{"formula": "LiCu₂Sn", "sg": "Pmmn", "xc": "r2SCAN meta-GGA", "ΔE_f [eV/atom]": -0.15}
{"formula": "Ag2HgBr4", "sg": "Cmmm", "xc": "r2SCAN+rVV10", "ΔE_f [eV/atom]": -0.47}
{"formula": "ThAlSiN", "sg": "P4/nmm", "xc": "r2SCAN+rVV10", "ΔE_f [eV/atom]": -1.06}
{"formula": "Hf₃Zr₃PdBi₂", "sg": "P-62m", "xc": "r2SCAN meta-GGA", "ΔE_f [eV/atom]": -0.44}
{"formula": "Ho₂CdSb₄", "sg": "P-4m2", "xc": "r2SCAN+rVV10", "ΔE_f [eV/atom]": -0.74}
{"formula": "NaMoO₃", "sg": "Pm-3m", "xc": "r2SCAN meta-GGA", "ΔE_f [eV/atom]": -2.19}
{"formula": "YGaN₂", "sg": "P3m1", "xc": "MACE-MPA-0 (machine-learned potential)", "ΔE_f [eV/atom]": -0.89}
{"formula": "Be₁₃Al", "sg": "Fm-3c", "xc": "r2SCAN+rVV10", "ΔE_f [eV/atom]": 0.11}
{"formula": "K2TaNbO6", "sg": "R3m", "xc": "HSE06 hybrid DFT", "ΔE_f [eV/atom]": -2.66}
{"formula": "SrTl", "sg": "Pm-3m", "xc": "r2SCAN+rVV10", "ΔE_f [eV/atom]": -0.53}
{"formula": "InAl₃Sb₄", "sg": "I-42m", "xc": "r2SCAN+rVV10", "ΔE_f [eV/atom]": -0.23}
{"formula": "Li₅OsO₆", "sg": "C2/m", "xc": "r2SCAN meta-GGA", "ΔE_f [eV/atom]": -1.85}
{"formula": "Sc2FeRh4SiB2", "sg": "P4/mbm", "xc": "r2SCAN meta-GGA", "ΔE_f [eV/atom]": -0.89}
{"formula": "SrAu₄Cd₂", "sg": "I4/mmm", "xc": "r2SCAN meta-GGA", "ΔE_f [eV/atom]": -0.51}
{"formula": "W₂Sn₂Se₇Te", "sg": "P3m1", "xc": "PET-OMAD-S (machine-learned potential)", "remark": "doubtful: it includes the strain energy of another functional's geometry", "ΔE_f [eV/atom]": -0.20}
{"formula": "MgMn₂Sb₂", "sg": "P-3m1", "xc": "r2SCAN+rVV10", "ΔE_f [eV/atom]": -0.25}
{"formula": "Re₅₃Sn", "sg": "R32", "xc": "DFT (PBEsol)", "ΔE_f [eV/atom]": 0.02}
{"formula": "chalcopyrite ZnSiAs2", "sg": "I-42d", "xc": "HSE06 hybrid DFT", "ΔE_f [eV/atom]": -0.27, "experimental value": "formation enthalpy = -92.9 kJ/mol"}
{"formula": "NaMn₂AlO₆", "sg": "C2/m", "xc": "r2SCAN+rVV10", "ΔE_f [eV/atom]": -2.41}
{"formula": "PaNiP", "sg": "P6₃/mmc", "xc": "DFT (PBEsol)", "ΔE_f [eV/atom]": -1.15}
{"formula": "Nb₂C (diniobium carbide)", "sg": "P-3m1", "xc": "PET-OMat-S (machine-learned potential)", "ΔE_f [eV/atom]": -0.50, "experimental value": "Nb2C (Co2N type): formation enthalpy = -44.5 kcal/mol (298 K)"}
{"formula": "Tl₂O (thallium(I) oxide)", "sg": "R-3m", "xc": "r2SCAN+rVV10", "ΔE_f [eV/atom]": -0.68, "experimental value": "formation enthalpy = -42.5 kcal/mol (298 K)"}
{"formula": "SrHgSn", "sg": "P6₃mc", "xc": "r2SCAN meta-GGA", "ΔE_f [eV/atom]": -0.64}
{"formula": "Ra3As2S8", "sg": "C2/c", "xc": "r2SCAN meta-GGA", "ΔE_f [eV/atom]": -1.28}